[MACE-MPA-0 (machine-learned potential)] CrNb16Ti in C2/m: unit cell volume = 639.0 Å³, number of atoms in the cell = 36
[r2SCAN] Ba2InPd6Si in R-3m: volume of the unit cell (hexagonal axes, 30 atoms) = 677.4 Å³